At the r²SCAN+rVV10 shifted to the HSE06 gap level, HgP₂ (P-3m1) shows a RI (long-wavelength limit) of 4.41, an electronic contribution to the dielectric constant of 19.5, a refractive index at 589 nm of 3.41, a long-wavelength Δn of 0.949, an optical birefringence at 589 nm of 0.338 and an energy at which direct absorption first reaches 1 per micrometre of 0.64 eV.
At the r²SCAN, against HSE06's band edges level, interstitial Li in La3InO6 (Cmc21) shows a donor level below the CBM of 0.62 eV, an acceptor ionization energy ΔEA from the valence band edge of 3.67 eV and a depth ΔE of the deepest defect level from the closer of Ec and Ev of 0.62 eV.
According to r²SCAN+rVV10, an Au₃CsSe₂(0001) slab (P-3m1) (half a plane of Cs termination above Se) has a specific surface energy of 0.27 J/m².
According to HSE06 hybrid DFT, Cl₈FrIn₃ (P-3m1) has a calculated electronic band gap of 3.43 eV.
At the r2SCAN meta-GGA level, Cu₃PtSc₄ (R-3m) shows a ρλ figure of merit along the worst transport axis of 12.4 ×10⁻¹⁶ Ω m².
According to GGA-PBEsol, CrMnNi₆ (P4/mmm) has an average volume per atom of 10.7 Å^3/atom.
According to r2SCAN meta-GGA, Ag₈F₂₈NbSc₃Zn₄ (P1) has a rigidity modulus of 17 GPa and a Young's modulus (Y) of 45 GPa.
At the r²SCAN+rVV10 level, C₁₄H₁₁NO₄ (C2/c) shows an electron DOS mass mde of 2.7 m₀, an effective density of states for electrons at T = 300 K of 1.1e+20 per cm³, an energy difference between the first and second conduction bands of 0.00 eV, a mh* of 4.0 m₀, a m*_DOS,h of 5.4 m₀ and an effective density of states in the valence band at 300 K of 3.1e+20 per cm³.
At the HSE06 hybrid DFT level, Cu₂FeO₆Sb (P1) shows a calculated electronic band gap of 3.02 eV.
According to r2SCAN meta-GGA, skutterudite Ge₁₂Pt₄Sr has a room-temperature resistivity of 91.0 μΩ-cm.
At the r2SCAN meta-GGA level, Mg₆YZr (P4/mmm) shows an yttrium 4d density of states at the Fermi energy per eV per yttrium atom of 0.37 and a zirconium 4d density of states at the Fermi energy per eV per zirconium atom of 0.61.
At the r2SCAN meta-GGA level, a HfO₄W(100) slab (Cmmm) shows a WF of 4.41 eV.
According to r²SCAN+rVV10, a vertical MoTeSe/WSe₂ heterostructure of monolayers has an Eb of 17.5 meV Å⁻², a d_interlayer of 3.52 Å and an interface dipole (ID) of 0.0604 eV.
At the r²SCAN+rVV10 with HSE06 band edges level, Co(0001) (P6₃/mmc) deposited on Sr₃GaN₃(0001) (P6₃/m) (remark: this method failed a lab check: a barrier's change between two metals on one substrate) shows a φBn of -0.502 eV and a φBp of 1.92 eV.
According to r²SCAN+rVV10 shifted to the HSE06 gap, Cu₂I₄Sn (C2/m) has a calculated blueshift of the absorption onset from the bandgap of 0.44 eV, an energy at which direct absorption first reaches 10 per micrometre of 3.25 eV, a direct absorption coefficient at 589 nm of 0.00 per μm and an ideal solar cell efficiency for a 0.5 μm thick absorber with direct absorption only of 4.7 %.
At the r²SCAN+U level, Mn₃O₁₀Sr₄ (Cmce) (at T = 300 K) shows a phonon frequency below which 50% of the heat is carried of 73 1/cm and a phonon frequency below which 90% of the heat is carried of 420 1/cm.